Simulation summary

r²SCAN+U gives CrAuF$_{3}$ (space group P$\bar{1}$) a density of 7.81 g/cc, a decomposition energy ΔE$_{d}$ (compound minus competing phases) of 67 meV per atom and a density of states at the Fermi level of 0.05 per eV per atom. r2SCAN meta-GGA gives Au6Zn8Sn (space group R-3) a hyperbolic bandwidth of 0.00 eV and an average interband ε₂ between 800 and 2500 nm of 49. r2SCAN meta-GGA gives Sc$_{2}$Te (space group Pnma) a DOS at the Fermi level (SOC included) of 0.80 per eV per atom. r2SCAN meta-GGA gives Sn$_{2}$FeMgO$_{6}$ (space group R3) a magnetic moment of 0.41 μ_B/atom. r2SCAN meta-GGA predicts that Ru$_{5}$VHf$_{4}$ (space group P4/mmm) has a vanadium electric field gradient (V$_{zz}$) of -4.96 ×10²¹ V/m², a vanadium electric field gradient (EFG) asymmetry parameter of 0.16, a magnitude of the V quadrupole coupling constant of 6.24 MHz and a highest ν$_{NQR}$(V) of 1.33 MHz. r2SCAN meta-GGA gives La$_{3}$Ge$_{5}$ (space group P$\bar{6}$2c) a plasma frequency of 2.54 eV, a v$_{F}$,rms of 5.10 ×10⁵ m/s, a product of electrical resistivity ρ and carrier mean free path λ of 40.4 ×10⁻¹⁶ Ω m², a minimum plasma frequency of 1.30 eV, a maximum plasma frequency of 2.97 eV and a ρ$_{0λ}$ along the best axis of 30.3 ×10⁻¹⁶ Ω m². r2SCAN meta-GGA predicts that NiIr3Ge4 (space group Pm) has a density of states at the Fermi level of 0.31 per eV per atom. rVV10 gives Xe (space group Pm-3n) a minimum optical phonon frequency ω$_{min}$ at the Γ point (imaginary modes negative) of 11.50 cm^-1. r2SCAN meta-GGA gives Au$_{12}$Cu$_{3}$Cr (space group P4/mmm) a Cr 3d projected DOS at the Fermi level (states/eV per Cr atom) of 0.44, a Cu 3d projected DOS at the Fermi level (states/eV per Cu atom) of 0.073 and an Au 5d projected DOS at the Fermi level (states/eV per Au atom) of 0.10. WC predicts that PdBaTe (space group F$\bar{4}$3m) has a formation energy per atom of -0.97 eV/atom. r²SCAN+rVV10 gives a-Hf$_{0.72}$Sr$_{0.28}$O$_{1.29}$N$_{0.28}$ (remark: a learned potential made the glass; this method failed its lab check; its conductivities tend to be low) a κ at 300 K in the Allen-Feldman model of 0.712 W m⁻¹ K⁻¹ and a thermal diffusivity at 300 K of 0.313 mm²/s. r2SCAN meta-GGA gives FeSi (iron monosilicide) (space group C2/m) a magnetic moment of 0.00 μ_B/atom. As measured, FeSi (phase not stated) has a saturation moment per atom of 0.1 μB (5 K, disordered alloy, per Fe atom, magnetisation measurements). rev-vdW-DF2 gives substitutional C on the N site in PdBaN (space group P4$_{2}$/mmc) (1 in 8) a N(E) within ~0.4 eV of E$_{F}$ of 0.421 states/eV per atom. DFT (PBEsol) gives Si5GeSn4 (space group I-4m2) (at 4 GPa) a minimum optical phonon frequency ω$_{min}$ at the Γ point (imaginary modes negative) of 50.34 cm^-1. r²SCAN+rVV10 predicts that Zn$_{2}$HgK$_{2}$Br$_{6}$ (space group P$\bar{1}$) has a Zn–Br nearest-neighbor distance of 2.35 Å, a K–Br nearest-neighbor distance of 3.34 Å and a K–Hg nearest-neighbor distance of 3.54 Å. PET-OMat-S (machine-learned potential) gives AgPt$_{8}$ (space group I4/mmm) a bulk modulus B$_{0}$ of 224 GPa. r2SCAN meta-GGA predicts that the (11$\bar{2}$0) facet of Ga$_{4}$InP$_{5}$ (space group R3m) (5.9 Å film) has a surface electron affinity of 4.90 eV. r2SCAN meta-GGA gives GaAuBa$_{3}$ (space group Fmmm) a barium 5p occupation number per atom of 6.0, a centre of gravity of the occupied Ba 5p states with respect to the Fermi energy of -14.33 eV, a gold 5d occupation number per atom of 9.8, a centre of gravity of the occupied Au 5d states with respect to the Fermi energy of -4.69 eV, a gallium 4s occupation number per atom of 1.5 and a centre of gravity of the occupied Ga 4s states with respect to the Fermi energy of -5.50 eV. HSE06 hybrid DFT gives Tl$_{2}$Rb$_{3}$I$_{5}$ (space group C2/m) a calculated smallest direct gap of 3.83 eV, a calculated E$_{gap}$ with SO coupling of 3.36 eV and a calculated min. direct gap (incl. SOC) of 3.38 eV. r²SCAN+rVV10 predicts that C2H7N3O3 (space group Pna21) has a shear modulus G of 11.8 GPa, a tensile modulus of 30.7 GPa, a Poisson ratio of 0.31, a density of 1.68 g/cc, a bulk modulus (K) of 21.8 GPa and a universal anisotropy index A^U of 1.7. r²SCAN+rVV10 predicts that C$_{10}$H$_{12}$Nd$_{2}$O$_{14}$ (space group P$\bar{1}$) has a stiffness coefficient c$_{24}$ of 5.5 GPa, a stiffness coefficient c$_{25}$ of 1.5 GPa, a stiffness coefficient c$_{26}$ of 7.5 GPa, a stiffness coefficient c$_{34}$ of -11.5 GPa, a stiffness coefficient c$_{35}$ of 5.9 GPa and a stiffness coefficient c$_{36}$ of 3.7 GPa. r2SCAN meta-GGA predicts that Ru$_{2}$TaLa (space group P4/mmm) has a wavelength at the reflectance minimum of 490 nm and a dip reflectivity R$_{dip}$ of 49 %. r2SCAN meta-GGA predicts that YLa$_{14}$Ca (space group P4/mmm) has a formation energy per atom of 0.03 eV/atom. r2SCAN meta-GGA gives BaSr2CaSe4 (space group Cmmm) (-1.5% biaxial strain in the (010) plane) a strain energy E$_{s}$ of 5.152 meV per atom and a ⟨σ$_{∥}$⟩ (tension positive) of -1.847 GPa.